With r2SCAN meta-GGA, we obtain for Cu2RbCs3F9 [P-3m1] a cell volume of 259.3 Å³ and a number of atoms in the cell of 15.
With r²SCAN+rVV10, we obtain for WTaS4 [Cm] a cell volume (12 atoms) of 224.2 Å³.
Calculations on Al3In3P3Sb2As [P31m] with MACE-MPA-0+D3(BJ) (machine-learned potential) yield a cell volume (Z = 1) of 308.4 Å³.
Calculations on WTiSe2Te2 [P-6m2] with rev-vdW-DF2 yield a cell volume of 140.6 Å³ and a number of formula units Z of 1.
With r²SCAN+rVV10, we obtain for La4LiTe5 [I4] a cell volume of 657.4 Å³ and a number of atoms in the cell of 20.
Calculations on In2La13 [P-1] with r2SCAN meta-GGA yield a cell volume of 547.0 Å³ and a number of atoms in the cell of 15.
Calculations on HfTi2GeC4 [P3m1] with r2SCAN meta-GGA yield a cell volume (Z = 1) of 107.8 Å³.
With DFT (PBEsol), we obtain for In2Sr3O5Te [P4/mmm] a cell volume (11 atoms) of 196.7 Å³.